LaBS3 (P2_1/m) by DFT (PBEsol) => unit-cell volume (10 atoms) 209.1 Å³
PbZrSi2O8 (C2/m) by r2SCAN+rVV10 => unit cell volume (48 atoms) 537.1 Å³
TiNbC2 (R3m) by TM => unit cell volume (hexagonal axes) 130.2 Å³, number of atoms in the cell 12
In2Ge2S7 (Fd-3m) by SevenNet-0 (machine-learned potential) => conventional cell volume (88 atoms) 1827 Å³
SiSn (Pnnm) by GFN1-xTB (tight binding) => volume of the conventional unit cell 217.2 Å³, number of formula units Z 4, volume per atom 27.15 Å³
PdAu (Pm-3m) by EAM (force field) => volume of the conventional unit cell 32.18 Å³, number of atoms in the cell 2, volume per atom 16.09 Å³
Sc4TcRuCdAl (P4/mmm) by r2SCAN meta-GGA => unit cell volume (Z = 2) 296.6 Å³, volume per atom 18.54 Å³
Gd2O2(SeO4) (I-42m) by r2SCAN meta-GGA => volume of the unit cell 252.2 Å³, number of formula units Z 2
Sn3N4 (I-43d) by DFT (PBE) => cell volume V 428.3 Å³, number of formula units Z 4
SrCuAsF (P4/nmm) by r2SCAN+rVV10 => unit cell volume (8 atoms) 142.6 Å³
MoAl5 (Amm2) by PET-OMAD-S (machine-learned potential) => conventional cell volume (Z = 2) 185.1 Å³
α-gallium nitride by PET-OMat-S (machine-learned potential) => volume of the conventional unit cell 47.02 Å³, number of atoms in the cell 4